DFT results

| Formula | Symmetry | Functional | Result |
|---|---|---|---|
| orthorhombic Sc3AuGa3 | Imm2 | DFT-r2SCAN | electronic density of states N(EF) with SO coupling 0.54 per eV per atom |
| hexagonal Ti3SnN2 | P6_3/mmc | DFT-r2SCAN | electronic density of states N(EF) with SO coupling 0.60 per eV per atom |
| orthorhombic Ta3Ru5 | Pbam | DFT-r2SCAN | electronic density of states N(EF) with SO coupling 0.34 per eV per atom; E_coh with spin-orbit coupling 7.04 eV per atom |
| orthorhombic ScCoSn | Cmcm | DFT-r2SCAN | electronic density of states N(EF) with SO coupling 0.58 per eV per atom |
| monoclinic Ca2Pt2ZnSn3 | Cm | DFT-r2SCAN | electronic density of states N(EF) with SO coupling 0.30 per eV per atom |
| monoclinic LaYIrGe2 | C2/m | DFT-r2SCAN | electronic density of states N(EF) with SO coupling 0.50 per eV per atom |
| orthorhombic CaLaAu3 | Cmcm | DFT-r2SCAN | electronic density of states N(EF) with SO coupling 0.68 per eV per atom |
| monoclinic Hf2ZrZn | P2/m | DFT-r2SCAN | electronic density of states N(EF) with SO coupling 0.58 per eV per atom; E_coh with spin-orbit coupling 4.91 eV per atom |
| tetragonal FePt6Ga | P4/mmm | DFT-r2SCAN | electronic density of states N(EF) with SO coupling 0.73 per eV per atom |
| orthorhombic U3Ga5 | Cmcm | DFT-r2SCAN | electronic density of states N(EF) with SO coupling 0.80 per eV per atom |
| monoclinic Tl3Ag2PaSe6 | C2/m | r2SCAN+rVV10 | electronic density of states N(EF) with SO coupling 0.46 per eV per atom |
| Ba6AsS2I3 | C2/m | r2SCAN+rVV10 | electronic density of states N(EF) with SO coupling 0.41 per eV per atom |